{"compound": "NpPm3K3S8", "space_group": "R-3m, No. 166", "method": "r²SCAN+rVV10", "cell volume (hexagonal axes, 45 atoms) [Å³]": 1286, "volume per atom [Å³]": 28.57}
{"compound": "NiAs-type magnesium sulphide", "method": "HSE06", "cell volume [Å³]": 70.44, "number of formula units Z": 2}
{"compound": "Nb2CGa MAX phase", "method": "MACE-MPA-0 (machine-learned potential)", "cell volume (Z = 2) [Å³]": 118.2}
{"compound": "V2MnTeO7", "space_group": "P-1, No. 2", "method": "r2SCAN", "cell volume [Å³]": 285.1, "number of formula units Z": 2, "volume per atom [Å³]": 12.96}
{"compound": "Sr2Th3Sn3C", "space_group": "P63/mcm", "method": "r2SCAN", "cell volume [Å³]": 522.9, "number of formula units Z": 2}
{"compound": "CuVO4", "space_group": "Imma, No. 74", "method": "LDA", "cell volume (Z = 4) [Å³]": 240.7}
{"compound": "magnesium hydroxide chloride (Mg(OH)Cl)", "space_group": "P2_1/m, No. 11", "method": "vdW-DF3-opt2", "cell volume (8 atoms) [Å³]": 111.9}
{"compound": "LiPO2", "space_group": "P4mm, No. 99", "method": "rev-vdW-DF2", "cell volume (Z = 1) [Å³]": 44.31}
{"compound": "PtCs2Br5", "space_group": "P4/mmm, No. 123", "method": "r²SCAN+rVV10", "cell volume [Å³]": 292.9, "number of atoms in the cell": 8}
{"compound": "Nb6AsSe2", "space_group": "Pnnm, No. 58", "method": "r2SCAN", "cell volume (36 atoms) [Å³]": 623.9}
{"compound": "CoPdNi", "space_group": "P-3m1", "method": "EAM (force field)", "cell volume (6 atoms) [Å³]": 75.22}
{"compound": "manganese monosulfide (MnS)", "space_group": "Cmc2_1, No. 36", "method": "MACE-MPA-0+D3(BJ) (machine-learned potential)", "cell volume (Z = 4) [Å³]": 167.1}
{"compound": "TiPbF6", "space_group": "Fm-3m, No. 225", "method": "r2SCAN", "cell volume (32 atoms) [Å³]": 646.7, "volume per atom [Å³]": 20.21}
{"compound": "PtCo2Ti", "space_group": "P4/mmm, No. 123", "method": "PBEsol", "remark": "doubtful: the cells may be in different spin or electronic states, so their differences needn't come from the stated change", "cell volume [Å³]": 49.58, "number of atoms in the cell": 4, "volume per atom [Å³]": 12.39}
{"compound": "GaSnAgF6", "space_group": "P312, No. 149", "method": "PET-MAD-S 1.6 (machine-learned potential)", "cell volume [Å³]": 137.3, "number of formula units Z": 1}
{"compound": "In3B4", "space_group": "C2/m", "method": "r2SCAN", "cell volume (Z = 18) [Å³]": 2065}